Calculated properties

Calculations on ZrC (P63mc) with MACE-MPA-0 (machine-learned potential) yield a unit cell volume (32 atoms) of 512.7 Å³.

Calculations on PbOs2O6 (R32) with r2SCAN yield a unit cell volume (hexagonal axes, 27 atoms) of 344.0 Å³.

Calculations on ZrPtSi2 (Pmma) with LDA yield a unit cell volume of 127.0 Å³ and a number of atoms in the cell of 8.

Calculations on μ-Ta6Fe7 with r2SCAN yield a unit cell volume (hexagonal axes) of 556.9 Å³ and a number of formula units Z of 3.

Calculations on Pb2Al (I4/mmm) with PBE yield a unit cell volume of 164.7 Å³ and a number of formula units Z of 2.

With PBEsol, we obtain for Th5Sn3 (P63/mcm) a unit cell volume of 478.8 Å³ and a number of formula units Z of 2.

Calculations on Sc2Ga4AlInO12 (C2) with PBEsol yield a unit cell volume of 454.5 Å³ and a number of atoms in the cell of 40.

With TM, we obtain for hcp Nb a unit cell volume (2 atoms) of 36.62 Å³ and a volume per atom of 18.31 Å³.

With r2SCAN, we obtain for Mg7B (I4/mmm) a unit cell volume of 333.6 Å³, a number of formula units Z of 2 and a volume per atom of 20.85 Å³.

Calculations on Zn2SnSiN4 (Pmn21) with HSE06 yield a unit cell volume of 187.7 Å³, a number of formula units Z of 2 and a volume per atom of 11.73 Å³.

With r2SCAN, we obtain for CrFeAs (F-43m) a unit cell volume of 182.0 Å³ and a number of formula units Z of 4.

Calculations on IrCo4Al5 (P4/mmm) with PET-OMat-S (machine-learned potential) yield a unit cell volume (Z = 1) of 120.6 Å³.